orthorhombic Hf3MoN6 [Pna2_1] by DFT (r2SCAN) -> total magnetic moment per formula unit 0.00 μB
orthorhombic LiBaEuO3 [Cmcm] by DFT (r2SCAN) -> net magnetic moment 6.0 μB/formula unit
tetragonal Na2SrNpF8 [I-4m2] by DFT (r2SCAN) -> total spin moment 3.0 μB per formula unit
In2VAsSe6 [Imma] by r2SCAN+rVV10 (remark: the magnetic order is undecided) -> total spin moment per formula unit 2.0 μB
monoclinic MgV2O6 (magnesium metavanadate) [C2/m] by hybrid DFT (HSE06) -> magnetic moment 0.00 μB/formula unit
trigonal TaReSe3Te [P3m1] by rVV10 -> total magnetic moment per formula unit 0.28 μB
orthorhombic CsKSrI4 [Imma] by DFT (r2SCAN) -> magnetic moment 0.00 μB/formula unit
tetragonal MnSi2 (manganese disilicide) [I4/mmm] by DFT (PBEsol) -> magnetic moment per formula unit 0.00 μB
Ba2RuIr3O12 [Cm] by DFT (r2SCAN) -> magnetic moment 0.00 μB per formula unit
tetragonal Ra3OsO6 [I4/m] by DFT (r2SCAN) -> magnetic moment 0.00 μB/formula unit
K2FePt2O6 [C2/m] by r2SCAN+U -> net magnetic moment 0.00 μB per formula unit
ZnBe2Te3 [Cc] by DFT (r2SCAN) -> magnetic moment 0.00 μB/formula unit
Zr4Co2In5 [P2/m] by DFT (PBE) -> total spin moment per formula unit 0.00 μB
rhombohedral InAlSb2 [R3m] by hybrid DFT (HSE06) -> magnetic moment 0.00 μB per formula unit
monoclinic LiInGe2O6 [C2/c] by r2SCAN+rVV10 -> total moment μ_tot 0.00 μB per formula unit
Sr2Bi2O7 [Fd-3m] by BEEF-vdW (remark: the magnetic order is undecided) -> magnetic moment 0.34 μB/formula unit